Simulation summary

Formula & Symmetry & Method & Remark & Result \\
\hline
CoFrBr$_{3}$ & P6$_{3}$/mmc & r²SCAN+U+rVV10 & - & valence-band separation E$_{v1}$ − E$_{v2}$ within the VBM spin channel 0.00 eV \\
Pd$_{2}$Y$_{2}$Si & C2/c & DFT-r2SCAN & - & V$_{zz}$(Y) -4.41 ×10²¹ V/m²; asymmetry parameter η of the Y EFG tensor 0.59; V$_{zz}$(Pd) 16.4 ×10²¹ V/m²; asymmetry parameter η of the Pd EFG tensor 0.29; modulus of the palladium nuclear quadrupole coupling e²Qq/h 262 MHz; max. NQR freq. (Pd) 77.3 MHz \\
GaNiPt$_{2}$ & I4/mmm & DFT-r2SCAN & - & abs(m$_{spin}$) on Ni (SOC) 0.84 Bohr magnetons \\
Zn$_{3}$HgSn$_{2}$Te$_{6}$ & P3m1 & DFT-HSE06 & - & calculated minimum direct energy gap 0.973 eV \\
glassy Hf-Ti-O (cation ratio Hf:Ti = 91:9) & - & r²SCAN with HSE06's shift & a learned potential made the glass & calculated Tauc optical gap 4.528 eV; refractive index at 633 nm 2.093 \\
BaYFeO4 & Pnma & r²SCAN+U & - & single-crystal elastic constant C44 59.8 GPa; single-crystal elastic constant C55 64.3 GPa; single-crystal elastic constant C66 60.5 GPa \\
SnBa$_{23}$N$_{8}$F$_{24}$ & Cm & r²SCANh & - & net magnetic moment μ 0.0 μB per atom \\
NpMg$_{3}$O$_{6}$ & R$\bar{3}$ & DFT-r2SCAN & - & electron effective mass m* 25.00 mₑ \\
Fe3Ge2O8 & P21/c & DFT-HSE06 & - & maximum absolute site-projected moment within Fe spheres 4.03 Bohr magnetons; maximum absolute site-projected moment within O spheres 0.11 Bohr magnetons \\
SnPt$_{2}$Ba & Pmmn & DFT-r2SCAN & - & Sn 5p orbital occupancy per atom 3.0; barycentre of the filled part of the Sn 5p band referenced to the Fermi energy -3.54 eV \\
Pd$_{6}$RhFe & P4/mmm & DFT-r2SCAN & - & ε$_{2}$^inter(0.5 eV) 90; ε$_{2}$^inter(0.75 eV) 65; ε$_{2}$^inter(1 eV) 53; ε$_{2}$^inter(1.25 eV) 45; ε$_{2}$^inter(1.5 eV) 37; ε$_{2}$^inter(2 eV) 27 \\
rubidium hexachlorotechnetate & I4/mmm & r²SCAN+rVV10 & - & m*$_{DOS}$ (electrons) 3.3 mₑ; effective density of states in the conduction band at 300 K 1.5e+20 cm⁻³; spacing of the two lowest conduction bands in the spin channel of the CBM 0.11 eV; hole effective mass m$_{p}$* 2.5 mₑ; density-of-states mass m$_{d}$* for holes 3.6 mₑ; effective density of states in the valence band at 300 K 1.7e+20 cm⁻³ \\